Calculations on PbNi2O4 (space group Fd-3m, cubic) with HSE12 (remark: another spin order may be lower) yield a net magnetic moment of 4.00 μB per formula unit. With r2SCAN+rVV10, we obtain for W6TeBr3Cl7 (space group R32, rhombohedral) a total spin moment of 0.00 μB/formula unit.